DFT results

Q: What does DFT-r2SCAN give for a neutral missing Lu atom (v_Lu) in monoclinic Lu-Ag compound LuAg4 [No. 12] (cell size N_atoms = 30)?
A: The average displacement of first-nearest-neighbor atoms away from the defect site is -0.077 Å and the max. displacement of host atoms is 0.144 Å.

Task: estimate the DFT-r2SCAN result for a neutral missing Mg atom (v_Mg) (7-fold site) in rhombohedral Mg-Pd-Ag compound Mg4PdAg2 [No. 166] (cell size N_atoms = 28).
Answer: average displacement of first-nearest-neighbor atoms away from the defect site -0.065 Å and max. displacement of host atoms 0.263 Å

Task: estimate the DFT-r2SCAN result for a neutral P-on-Ga antisite (P_Ga) (site 1 of 2) in rhombohedral indium gallium phosphide InGa6P7 [No. 146] (cell size N_atoms = 28) (remark: doubtful: the cell's symmetry or starting geometry may have kept it from a lower structure).
Answer: average displacement of first-nearest-neighbor atoms away from the defect site 0.051 Å and max. displacement of host atoms 0.167 Å

Task: estimate the DFT-PBEsol result for a neutral missing Te atom (v_Te) (next to 3 Pb and 3 Sn) in monoclinic lead cadmium tin telluride Pb3CdSn2Te6 [No. 6] (cell size N_atoms = 24).
Answer: average displacement of first-nearest-neighbor atoms away from the defect site -0.135 Å and max. displacement of host atoms 0.575 Å

Task: estimate the DFT-r2SCAN result for a neutral Nb vacancy (site 4 of 6) in Nb13Au3 [Pmmm] (32-atom cell).
Answer: average displacement of first-nearest-neighbor atoms away from the defect site -0.004 Å and max. displacement of host atoms 0.168 Å

Task: estimate the DFT-r2SCAN result for a neutral missing Li atom (v_Li) (next to 4 Ga and 4 Li) in cubic Li-Rh-Ga compound Li2RhGa [No. 216] (cell size N_atoms = 32).
Answer: average displacement of first-nearest-neighbor atoms away from the defect site -0.157 Å and max. displacement of host atoms 0.253 Å

Task: estimate the DFT-PBEsol result for a neutral Sr-on-Ru antisite (Sr_Ru) in monoclinic strontium gadolinium ruthenium oxide Sr2GdRuO6 [No. 14] (cell size N_atoms = 40) (remark: not the ground state).
Answer: average displacement of first-nearest-neighbor atoms away from the defect site 0.335 Å and max. displacement of host atoms 0.611 Å

Q: What does DFT-r2SCAN give for a neutral missing Pd atom (v_Pd) (site 2 of 5) in tetragonal Mo-Pd-Au compound MoPd12Au3 [No. 123] (cell size N_atoms = 32)?
A: The average displacement of first-nearest-neighbor atoms away from the defect site is -0.027 Å and the max. displacement of host atoms is 0.043 Å.

Q: What does DFT-r2SCAN give for a neutral Nb vacancy (next to 4 Nb and 4 Ru) in Nb3Ru [P4/mmm] (32-atom cell)?
A: The average displacement of first-nearest-neighbor atoms away from the defect site is -0.007 Å and the max. displacement of host atoms is 0.061 Å.